DFT results

Task: estimate the MACE-MPA-0 (machine-learned potential) result for Ag4Ru5 (I4/mmm).
Answer: Hill-averaged shear modulus GH 74.34 GPa, polycrystalline Young's modulus (Hill) 191.8 GPa, second-order elastic constant C11 347.7 GPa, second-order elastic constant C12 54.55 GPa, second-order elastic constant C13 102.4 GPa and second-order elastic constant C33 189.6 GPa

Task: estimate the PET-OMAD-S (machine-learned potential) result for SrCu2SiS4 (I-42m, tetragonal).
Answer: Hill-averaged shear modulus GH 21.47 GPa, polycrystalline Young's modulus (Hill) 57.75 GPa, second-order elastic constant C11 117.5 GPa, second-order elastic constant C12 71.52 GPa, second-order elastic constant C13 54.19 GPa and second-order elastic constant C33 52.47 GPa

Task: estimate the vdW-DF3-opt1 result for BaAgSeF (P4/nmm, tetragonal).
Answer: Hill-averaged shear modulus GH 25.61 GPa, polycrystalline Young's modulus (Hill) 66.83 GPa, second-order elastic constant C11 103.4 GPa, second-order elastic constant C12 32.98 GPa and second-order elastic constant C13 45.80 GPa

Q: What does SevenNet-0 (machine-learned potential) give for the Ti-Cu compound Ti5Cu (Cmmm, orthorhombic)?
A: The Hill-averaged shear modulus GH is 9.65 GPa, the polycrystalline Young's modulus (Hill) is 28.10 GPa, the isotropic Poisson ratio (VRH) is 0.455, the speed of sound (longitudinal, polycrystalline) is 4.780 km s⁻¹, the vt (polycrystal) is 1.370 km s⁻¹ and the Debye temperature ΘD from the average sound velocity is 183.4 K.

Task: estimate the SevenNet-l3i5 (machine-learned potential) result for the Ti-Zn-Al-In compound Ti6Zn2AlIn3 (I4mm, tetragonal).
Answer: Hill-averaged shear modulus GH 31.27 GPa, polycrystalline Young's modulus (Hill) 85.64 GPa, maximum zone-centre vibrational frequency of the computational cell 248.7 cm^-1, enthalpy of mixing ΔH_mix from the P4/mmm end members Ti3ZnAl2 and Ti3ZnIn2 8.632 meV atom⁻¹, isotropic Poisson ratio (VRH) 0.369 and speed of sound (longitudinal, polycrystalline) 4.910 km s⁻¹

Q: What does PET-OMAD-S (machine-learned potential) give for HfNbVN3 (hafnium niobium vanadium nitride) (Cm, monoclinic)?
A: The Hill-averaged shear modulus GH is 184.2 GPa, the polycrystalline Young's modulus (Hill) is 453.4 GPa, the isotropic Poisson ratio (VRH) is 0.231, the speed of sound (longitudinal, polycrystalline) is 7.330 km s⁻¹, the vt (polycrystal) is 4.336 km s⁻¹ and the Debye temperature ΘD from the average sound velocity is 657.4 K.

Task: estimate the PET-MAD-S 1.6 (machine-learned potential) result for the Rh-Pt compound RhPt5 (C2/m, monoclinic).
Answer: Hill-averaged shear modulus GH 51.58 GPa, polycrystalline Young's modulus (Hill) 143.6 GPa, isotropic Poisson ratio (VRH) 0.392, speed of sound (longitudinal, polycrystalline) 3.840 km s⁻¹, vt (polycrystal) 1.617 km s⁻¹ and Debye temperature ΘD from the average sound velocity 220.1 K

Task: estimate the GFN1-xTB (tight binding) result for TaNb7 (I4/mmm).
Answer: Hill-averaged shear modulus GH 42.01 GPa, polycrystalline Young's modulus (Hill) 112.0 GPa, second-order elastic constant C11 172.7 GPa, second-order elastic constant C12 74.35 GPa, second-order elastic constant C13 88.85 GPa and second-order elastic constant C33 157.3 GPa

Task: estimate the PBEsol result for Tl5Br3I2 (C2/m, monoclinic).
Answer: Hill-averaged shear modulus GH 5.95 GPa, polycrystalline Young's modulus (Hill) 16.00 GPa, isotropic Poisson ratio (VRH) 0.344, speed of sound (longitudinal, polycrystalline) 1.932 km s⁻¹, vt (polycrystal) 0.943 km s⁻¹ and Debye temperature ΘD from the average sound velocity 94.14 K

Q: What does PBEsol give for LiRhSe2 (P-3m1) (at 4 GPa)?
A: The Hill-averaged shear modulus GH is 43.68 GPa, the polycrystalline Young's modulus (Hill) is 111.3 GPa, the second-order elastic constant C11 is 174.6 GPa, the second-order elastic constant C12 is 74.00 GPa and the second-order elastic constant C13 is 54.62 GPa.

Q: What does HSEsol+SOC give for CaBr2 (Pnma)?
A: The Hill-averaged shear modulus GH is 6.74 GPa, the polycrystalline Young's modulus (Hill) is 17.02 GPa, the isotropic Poisson ratio (VRH) is 0.263, the speed of sound (longitudinal, polycrystalline) is 2.506 km s⁻¹, the vt (polycrystal) is 1.422 km s⁻¹ and the Debye temperature ΘD from the average sound velocity is 146.5 K.

Q: What does PET-OMat-S (machine-learned potential) give for the Ru-Ni-Al compound Ru3Ni2Al5 (P2/m, monoclinic)?
A: The Hill-averaged shear modulus GH is 107.3 GPa, the polycrystalline Young's modulus (Hill) is 268.1 GPa, the isotropic Poisson ratio (VRH) is 0.249, the speed of sound (longitudinal, polycrystalline) is 6.725 km s⁻¹, the vt (polycrystal) is 3.887 km s⁻¹ and the Debye temperature ΘD from the average sound velocity is 546.5 K.

Q: What does PBEsol give for cubic perovskite cesium magnesium chloride (Pm-3m, cubic)?
A: The Hill-averaged shear modulus GH is 21.89 GPa, the polycrystalline Young's modulus (Hill) is 54.49 GPa, the second-order elastic constant C11 is 63.71 GPa, the second-order elastic constant C12 is 21.49 GPa and the second-order elastic constant C44 is 22.43 GPa.

Q: What does MACE-MPA-0 (machine-learned potential) give for the V-Pt compound VPt3 (P63/mmc, hexagonal)?
A: The Hill-averaged shear modulus GH is 88.64 GPa, the polycrystalline Young's modulus (Hill) is 236.5 GPa, the second-order elastic constant C11 is 418.9 GPa, the second-order elastic constant C12 is 192.8 GPa, the second-order elastic constant C13 is 147.4 GPa and the second-order elastic constant C33 is 343.5 GPa.

Task: estimate the PET-OMAD-S (machine-learned potential) result for half-Heusler TiPtGe (F-43m, cubic).
Answer: Hill-averaged shear modulus GH 58.20 GPa, polycrystalline Young's modulus (Hill) 155.2 GPa, second-order elastic constant C11 205.9 GPa, second-order elastic constant C12 130.0 GPa, second-order elastic constant C44 77.54 GPa and isotropic Poisson ratio (VRH) 0.334

Task: estimate the PET-OMat-S (machine-learned potential) result for Sr3AlGaAs4 (strontium aluminum gallium arsenide) (Cm, monoclinic).
Answer: Hill-averaged shear modulus GH 15.40 GPa, polycrystalline Young's modulus (Hill) 40.35 GPa, maximum zone-centre vibrational frequency of the computational cell 341.8 cm^-1, isotropic Poisson ratio (VRH) 0.310, speed of sound (longitudinal, polycrystalline) 3.562 km s⁻¹ and vt (polycrystal) 1.868 km s⁻¹